## C6H12N2S4 [No. 2]
PBEsol+D3(BJ) results
volume of the unit cell: 235.0 Å³
number of atoms in the cell: 24
volume per atom: 9.793 Å³

## Ni9BC4N [P3m1]
DFT (r2SCAN) results
conventional cell volume: 144.5 Å³
number of atoms in the cell: 15

## Zn2HgSTe2 [P3m1]
DFT (PBEsol) results
unit cell volume: 162.0 Å³
number of formula units Z: 1

## Os4LaCe [No. 216]
DFT (PBEsol) results
cell volume V: 438.1 Å³
number of formula units Z: 4

## Ga3Zr10Sb3 [No. 189]
r2SCAN+rVV10 results
cell volume (Z = 1): 339.0 Å³

## Mo4SiTe8 [No. 216]
r2SCAN+rVV10 results
volume of the unit cell (52 atoms): 1286 Å³

## C7H6N4S [No. 2]
rVV10 results
unit cell volume: 380.8 Å³
number of formula units Z: 2

## PtHg [P4/mmm]
DFT (r2SCAN) results
volume of the conventional unit cell (Z = 1): 35.52 Å³
volume per atom: 17.76 Å³

## La2SbI2 [No. 164]
r2SCAN+rVV10 results
cell volume (Z = 1): 196.6 Å³

## WTiN [No. 157]
DFT (PBEsol) results
unit cell volume (Z = 3): 106.6 Å³

## Na2V3S6Te [P-62m]
DFT (PBEsol) results
unit cell volume (12 atoms): 218.5 Å³

## IrBaGe3 [No. 107]
MS-B86bl results
cell volume: 211.5 Å³
number of formula units Z: 2

## Fr5CuO2Po [P4/mmm]
DFT (r2SCAN) results
conventional cell volume: 367.8 Å³
number of formula units Z: 1

## AlGaAu [No. 166]
PET-MAD-S 1.6 (machine-learned potential) results
unit-cell volume (hexagonal axes): 333.5 Å³
number of atoms in the cell: 18

## GeSSe [P3m1]
r2SCAN+D3(BJ) results
unit cell volume: 63.55 Å³
number of atoms in the cell: 3

## Sn2ZnCdCu4S8 [No. 111]
PET-OMat-S (machine-learned potential) results
volume of the unit cell: 336.4 Å³
number of formula units Z: 1

## SrSn2Ge2 [P-3m1]
PET-OMat-S (machine-learned potential) results
unit cell volume: 142.5 Å³
number of atoms in the cell: 5

## Pb2CGe [P63mc]
N12 results
cell volume: 199.8 Å³
number of atoms in the cell: 8
volume per atom: 24.97 Å³

## C10H10Br6IN2P [No. 12]
r2SCAN+D4 results
unit cell volume: 969.7 Å³
number of atoms in the cell: 60

## Cu6MgAl [Fm-3m]
PET-OMat-S (machine-learned potential) results
cell volume V (32 atoms): 409.7 Å³

## Ba4Ge3S9Cl2 [No. 173]
hybrid DFT (HSE06) results
conventional cell volume (36 atoms): 1042 Å³

## AlB7P8 [No. 25]
r2SCAN+D3(BJ) results
unit cell volume: 270.2 Å³
number of atoms in the cell: 16

## AsF5 [No. 87]
PBE+D3(BJ) results
unit cell volume (Z = 2): 171.8 Å³

## CdZnNbVO7 [P1]
AM05 results
unit cell volume (11 atoms): 151.8 Å³